Calculated properties

compound  symmetry  functional  result
MgRh3Sn2  Cmmm  DFT (r2SCAN)  elastic constant C$_{44}$ 74.0 GPa; elastic constant C$_{55}$ 74.1 GPa; elastic constant C$_{66}$ 100 GPa
KAsSe$_2$  Cc, no. 9  r²SCAN+rVV10  elastic constant C$_{46}$ 0.8 GPa